| Compound | Space group | Case | Functional | Remark | Result |
|---|---|---|---|---|---|
| NaEuCr2O8 | I-4m2 | - | DFT (r2SCAN) | - | 2p orbital population per O atom (occupied states) 4.7; occupied O 2p band centre relative to the VBM -2.02 eV |
| AlNb3C2 | P6_3/mmc | - | DFT (r2SCAN) | - | elongation of the equilibrium crystal habit 1.19; Wulff shape flatness 1; relative area of the most exposed facet family in the Wulff construction 41.8 %; area-weighted mean surface energy from the Wulff construction 2.33 J/m2; E_f of a 5 nm nanoparticle -0.388 eV/atom; equilibrium crystal shape (ECS) sphericity Ψ 0.93 |
| La6Ir3Sb | P21/m | - | DFT (r2SCAN) | - | Fermi-level DOS including spin-orbit effects 0.62 per eV per atom |
| Zr6RuPd | I4/mmm | - | DFT (r2SCAN) | - | electric field gradient V_zz at Ru -6.95 ×10²¹ V/m²; (V_xx − V_yy)/V_zz at the Ru site 0.00; unsigned quadrupole coupling constant (QCC) of Ru 77.3 MHz; Ru NQR frequency ν_NQR (highest line) 23.2 MHz; electric field gradient V_zz at Pd -2.72 ×10²¹ V/m²; (V_xx − V_yy)/V_zz at the Pd site 0.00 |
| TaVO5(010) [Pnma]/ZrSiO4(100) [I4_1/amd] heterojunction | - | - | r²SCAN+rVV10 with HSE06 band edges | - | VBO (film − the substrate) -0.37 eV; CBO (film − the substrate) -3.36 eV |
| CrNiO4 | Cmcm | - | r²SCAN+U | - | electron DOS effective mass 4.6 m_e; effective density of states in the conduction band at 300 K 2.5e+20 cm^-3; spacing of the two lowest conduction bands in the spin channel of the CBM 0.04 eV; m_h* 2.4 m_e; density-of-states mass m_d* for holes 2.9 m_e; valence band effective density of states N_v at 300 K 1.3e+20 cm^-3 |
| RbLiZnF6 | P312 | +0.75% uniaxial strain along [0001] | DFT (r2SCAN) | - | lowest q = 0 optical phonon frequency ν_opt (minus sign if imaginary) 64.46 1/cm |
| BiAg2GeO5 | P-1 | - | r²SCAN+rVV10 | - | average volume per atom 14.6 Å³/atom |
| Tl2CuCdBr6 | I4/m | - | r²SCAN+rVV10 | - | E_hull 47 meV/atom; energy of cohesion 2.69 eV/atom; volumetric mass density 6.10 g/cm³; DFT+SOC formation energy -0.748 eV/atom |
| ZrScSi2 | Amm2 | - | DFT (r2SCAN) | - | ε_1 at 633 nm 5.7; imaginary permittivity ε″ at 633 nm 17 |
| Zn2Mo3O8 | P63mc | electrons | HSE06+SOC | The electrons are so heavy that they may hop rather than move in bands, which the calculation assumes | Seebeck coefficient (1e+18 cm⁻³ doping, 900 K) -849 uV/K; Seebeck coefficient (1e+19 cm⁻³ doping, 900 K) -650 uV/K; Seebeck coefficient (1e+20 cm⁻³ doping, 900 K) -452 uV/K; Seebeck coefficient (1e+21 cm⁻³ doping, 900 K) -252 uV/K |
| Ni4Co2Zr | I4/mmm | - | r²SCAN+SOC | - | spin contribution to the magnetization 0.64 T |